In the lab, Cu2ZnSiSe4 (wurtz-stannite, Pmn21) shows a smallest direct gap of 2.35 eV (300 K).
Q: What does DFT (r2SCAN) give for stannite-type copper zinc silicon selenide?
A: The computed smallest valence-to-conduction band separation at the same k-point is 0.80 eV.

Task: estimate the r2SCAN with spin–orbit coupling result for Ag2HgGeS4 in Pc, #7 (remark: The undoped crystal's own electrons and holes change the coefficient by 10 μV/K or more up to 10¹⁹ per cm³ at 900 K, and the second set's often at heavier doping and lower temperature too. Those values hang on the gap, and on giving electrons and holes the same relaxation time. r2SCAN usually makes a gap too narrow. HSE06 gives these bands a gap of 1.54 eV).
Answer: Seebeck coefficient at zero doping and T = 600 K -597 μV K⁻¹ and Seebeck coefficient at zero doping and T = 900 K -408 μV K⁻¹

Q: What does r2SCAN with spin–orbit coupling give for Cd(VO)2(PO4)2 in Fdd2, #43?
A: The spin magnetization is 0.14 T.

Q: What does DFT (PBEsol) give for TaFeGa5 in P4/mmm, #123 (under biaxial strain of -1.5% in the (001) plane)?
A: The computed band gap is 0.0 eV.

Q: What does r2SCAN+rVV10 give for C15H19BBr2Fe in P-1?
A: The electron DOS effective mass is 4.1 m0, the N_c at room temperature is 2.1e+20 cm⁻³, the energy of the next conduction band above the lowest one is 0.01 eV, the hole density-of-states effective mass is 27 m0, the effective valence band density of states (300 K) is 3.5e+21 cm⁻³ and the ΔE(VB1–VB2) is 0.00 eV.

Task: estimate the r2SCAN shifted to the HSE06 gap with spin–orbit coupling result for Tl3WO3F3 in R3, #146.
Answer: refractive index in the long-wavelength limit 2.04, optical dielectric constant 4.18, 589 nm refractive index 2.11, Δn (long-wavelength limit) 0.098, birefringence at 589 nm 0.110 and V-number 20

Q: What does OFR2 give for A15 V3Au (under biaxial strain of +2.4% in the (001) plane) (remark: doubtful: the average over energy may be far from the value at the Fermi level itself, and can even change the other way)?
A: The average DOS within approximately ±0.2 eV of the Fermi level is 1.740 states/eV per atom.

Task: estimate the DFT (r2SCAN) result for a (211)-oriented surface of Ba2Ta2O7 in Fd-3m, #227.
Answer: surface ionization potential (IP) 4.6 eV

Q: What does r2SCAN with HSE06 band edges give for a missing Cu atom in ErCuS2 in Pnma, #62 (optimal growth conditions for forming the defect)?
A: The formation energy in the 0 charge state with the Fermi level at the valence band maximum is 1.04 eV and the formation energy in the -1 charge state with the Fermi level at the valence band maximum is 1.09 eV.

Task: estimate the PET-OMat-S (machine-learned potential) result for ScCoIr2B2 in Cccm, #66 (+2% biaxial strain in (010), no Poisson relaxation).
Answer: lowest zone-centre optic mode frequency (negative when imaginary) 45.33 cm-1

Q: What does DFT (r2SCAN) give for PtCrSnO6 in P42nm, #102?
A: The distance to the convex hull is 46 meV/atom, the E_coh is 4.79 eV atom⁻¹, the ρ is 7.88 g/cm^3 and the E_form (SOC) is -1.525 eV atom⁻¹.

Task: estimate the DFT (r2SCAN) result for Lu2GeO5 in C2/c, #15 (for T = 600 K).
Answer: upper cut-off frequency enclosing 50% of the integrated spectral thermal conductivity κ(ω) for 100 nm grains 50 cm-1 and upper cut-off frequency enclosing 90% of the integrated spectral thermal conductivity κ(ω) for 100 nm grains 311 cm-1

Q: What does r2SCAN, from the optical spectrum give for Y4Ir7Ge6 in Im-3m, #229?
A: The free-carrier plasma energy is 2.52 eV.

Task: estimate the r2SCAN+rVV10 result for CsK2ScI6 in R3.
Answer: computed band gap 3.0 eV

Task: estimate the hybrid DFT (HSE06) result for LaMn3Sc4O12 in Im-3.
Answer: computed smallest valence-to-conduction band separation at the same k-point 4.14 eV

Q: What does DFT (r2SCAN) give for K2PtO3 in P63/mcm, #193?
A: The electron DOS effective mass is 16 m0, the N_c at room temperature is 1.6e+21 cm⁻³, the energy of the next conduction band above the lowest one is 0.00 eV, the effective hole mass is 2.8 m0, the hole density-of-states effective mass is 7.6 m0 and the effective valence band density of states (300 K) is 5.2e+20 cm⁻³.